Computed values

Si12O23 in P2 / DFT-r2SCAN / unit cell volume 893.2 Å³ / number of formula units Z 2 / volume per atom 12.76 Å³
Pd5Hg4 in I4/mmm / MACE-MPA-0 (machine-learned potential) / unit cell volume 326.6 Å³ / number of formula units Z 2
Cu4CdSrO6 in Pmm2 / MACE-MPA-0 (machine-learned potential) / unit cell volume (12 atoms) 157.4 Å³
CuNi3 in Imm2 / DFT-r2SCAN / unit cell volume 85.81 Å³ / number of atoms in the cell 8
PtSnS2Se2 in Pm / PET-MAD-S 1.6+D3(BJ) (machine-learned potential) / unit cell volume 132.9 Å³ / number of atoms in the cell 6 / volume per atom 22.16 Å³
Hf2Si2PI in P4mm / optB86b-vdW / unit cell volume (6 atoms) 116.1 Å³
BaMg2SbBi in P3m1 / DFT-PBEsol / unit cell volume (5 atoms) 162.3 Å³
Cu2LiKBr4 in I222 / PBEsol+D3 / unit cell volume 389.3 Å³ / number of formula units Z 2
TiBi2RuO6 in R3 / DFT-PBEsol / unit cell volume (hexagonal axes, Z = 3) 355.2 Å³ / volume per atom 11.84 Å³
InGaThCl6 in P-31c / r²SCAN+rVV10 / unit cell volume 595.1 Å³ / number of atoms in the cell 18
AlNbHf2 in P4/mmm / rev-vdW-DF2 / unit cell volume 76.19 Å³ / number of atoms in the cell 4
InCuTe2 in I-42d / rev-vdW-DF2 / unit cell volume (Z = 4) 491.5 Å³ / volume per atom 30.72 Å³
AlNi6Si in P4/mmm / DFT-r2SCAN / unit cell volume (8 atoms) 85.76 Å³ / volume per atom 10.72 Å³
Ca3GeO in Imma / DFT-PBEsol / unit cell volume (Z = 4) 408.0 Å³
BiSc5Te4 in Immm / DFT-PBEsol / unit cell volume 495.5 Å³ / number of formula units Z 2 / volume per atom 24.78 Å³
Hf2ZrTiO8 in I-4 / CHGNet 0.3.0+D3(BJ) (machine-learned potential) / unit cell volume 263.1 Å³ / number of atoms in the cell 24